{"compound": "Eu5In2Sb6", "space_group": "Pbam", "method": "r2SCAN+rVV10", "plasma energy [eV]": 0.78, "Fermi velocity v_F (rms) [×10⁵ m/s]": 2.04, "λ × ρ_0 [×10⁻¹⁶ Ω m²]": 191, "minimum plasma frequency [eV]": 0.46, "largest intraband plasma frequency [eV]": 0.94, "best-axis ρλ [×10⁻¹⁶ Ω m²]": 151}
{"compound": "Y3Mg3PdPtCu", "space_group": "#174", "method": "r2SCAN", "plasma energy [eV]": 3.59, "Fermi velocity v_F (rms) [×10⁵ m/s]": 3.72, "λ × ρ_0 [×10⁻¹⁶ Ω m²]": 15.9, "minimum plasma frequency [eV]": 2.79, "largest intraband plasma frequency [eV]": 4.81, "best-axis ρλ [×10⁻¹⁶ Ω m²]": 8.83}
{"compound": "FeNiPt4", "space_group": "#65", "method": "r2SCAN", "plasma energy [eV]": 6.30, "Fermi velocity v_F (rms) [×10⁵ m/s]": 6.44, "λ × ρ_0 [×10⁻¹⁶ Ω m²]": 9.38, "minimum plasma frequency [eV]": 5.62, "largest intraband plasma frequency [eV]": 6.66, "best-axis ρλ [×10⁻¹⁶ Ω m²]": 8.10}
{"compound": "In3Bi2", "space_group": "#15", "method": "r2SCAN+rVV10", "plasma energy [eV]": 4.14, "Fermi velocity v_F (rms) [×10⁵ m/s]": 7.14, "λ × ρ_0 [×10⁻¹⁶ Ω m²]": 22.4, "minimum plasma frequency [eV]": 3.40, "largest intraband plasma frequency [eV]": 5.06, "best-axis ρλ [×10⁻¹⁶ Ω m²]": 15.5}
{"compound": "Ta2RuPt", "space_group": "P4/mmm", "method": "r2SCAN", "plasma energy [eV]": 6.97, "Fermi velocity v_F (rms) [×10⁵ m/s]": 6.45, "λ × ρ_0 [×10⁻¹⁶ Ω m²]": 6.83, "minimum plasma frequency [eV]": 6.89, "largest intraband plasma frequency [eV]": 7.12, "best-axis ρλ [×10⁻¹⁶ Ω m²]": 6.75}
{"compound": "Mn12Zn4CN3", "space_group": "#123", "method": "r2SCAN", "plasma energy [eV]": 2.13, "Fermi velocity v_F (rms) [×10⁵ m/s]": 2.27, "λ × ρ_0 [×10⁻¹⁶ Ω m²]": 29.3, "minimum plasma frequency [eV]": 1.16, "largest intraband plasma frequency [eV]": 2.48, "best-axis ρλ [×10⁻¹⁶ Ω m²]": 22.4}
{"compound": "Pr2Fe17N3", "space_group": "#166", "method": "r2SCAN", "plasma energy [eV]": 1.89, "Fermi velocity v_F (rms) [×10⁵ m/s]": 2.27, "λ × ρ_0 [×10⁻¹⁶ Ω m²]": 34.8, "minimum plasma frequency [eV]": 1.73, "largest intraband plasma frequency [eV]": 2.18, "best-axis ρλ [×10⁻¹⁶ Ω m²]": 28.1}
{"compound": "CaAgAu2Zn4", "space_group": "#166", "method": "r2SCAN", "plasma energy [eV]": 6.16, "Fermi velocity v_F (rms) [×10⁵ m/s]": 9.36, "λ × ρ_0 [×10⁻¹⁶ Ω m²]": 12.8, "minimum plasma frequency [eV]": 4.14, "largest intraband plasma frequency [eV]": 6.95, "best-axis ρλ [×10⁻¹⁶ Ω m²]": 10.5}
{"compound": "CoSbTe", "space_group": "#10", "method": "r2SCAN", "plasma energy [eV]": 2.90, "Fermi velocity v_F (rms) [×10⁵ m/s]": 5.54, "λ × ρ_0 [×10⁻¹⁶ Ω m²]": 34.2, "minimum plasma frequency [eV]": 1.67, "largest intraband plasma frequency [eV]": 3.76, "best-axis ρλ [×10⁻¹⁶ Ω m²]": 21.2}
{"compound": "LaCo2C2", "space_group": "#139", "method": "r2SCAN", "plasma energy [eV]": 4.34, "Fermi velocity v_F (rms) [×10⁵ m/s]": 4.61, "λ × ρ_0 [×10⁻¹⁶ Ω m²]": 12.5, "minimum plasma frequency [eV]": 3.48, "largest intraband plasma frequency [eV]": 4.72, "best-axis ρλ [×10⁻¹⁶ Ω m²]": 11.0}
{"compound": "Ag2SbTeSe2", "space_group": "#36", "method": "r2SCAN+rVV10", "plasma energy [eV]": 1.52, "Fermi velocity v_F (rms) [×10⁵ m/s]": 2.43, "λ × ρ_0 [×10⁻¹⁶ Ω m²]": 55.5, "minimum plasma frequency [eV]": 1.04, "largest intraband plasma frequency [eV]": 1.90, "best-axis ρλ [×10⁻¹⁶ Ω m²]": 35.2}
{"compound": "EuPd", "space_group": "#63", "method": "r2SCAN", "plasma energy [eV]": 1.61, "Fermi velocity v_F (rms) [×10⁵ m/s]": 1.88, "λ × ρ_0 [×10⁻¹⁶ Ω m²]": 48.9, "minimum plasma frequency [eV]": 1.49, "largest intraband plasma frequency [eV]": 1.68, "best-axis ρλ [×10⁻¹⁶ Ω m²]": 38.7}
{"compound": "ZrMnP", "space_group": "#11", "method": "r2SCAN", "plasma energy [eV]": 1.97, "Fermi velocity v_F (rms) [×10⁵ m/s]": 2.17, "λ × ρ_0 [×10⁻¹⁶ Ω m²]": 30.2, "minimum plasma frequency [eV]": 1.73, "largest intraband plasma frequency [eV]": 2.25, "best-axis ρλ [×10⁻¹⁶ Ω m²]": 25.2}
{"compound": "Mg5Ga3", "space_group": "#65", "method": "r2SCAN", "plasma energy [eV]": 6.87, "Fermi velocity v_F (rms) [×10⁵ m/s]": 10.3, "λ × ρ_0 [×10⁻¹⁶ Ω m²]": 11.4, "minimum plasma frequency [eV]": 6.68, "largest intraband plasma frequency [eV]": 7.16, "best-axis ρλ [×10⁻¹⁶ Ω m²]": 10.6}
{"compound": "Rh2AuGe4", "space_group": "#166", "method": "r2SCAN", "plasma energy [eV]": 5.79, "Fermi velocity v_F (rms) [×10⁵ m/s]": 7.38, "λ × ρ_0 [×10⁻¹⁶ Ω m²]": 11.2, "minimum plasma frequency [eV]": 4.76, "largest intraband plasma frequency [eV]": 6.24, "best-axis ρλ [×10⁻¹⁶ Ω m²]": 9.75}
{"compound": "LiPdAl2", "space_group": "#225", "method": "r2SCAN", "plasma energy [eV]": 7.30, "Fermi velocity v_F (rms) [×10⁵ m/s]": 11.5, "λ × ρ_0 [×10⁻¹⁶ Ω m²]": 10.8}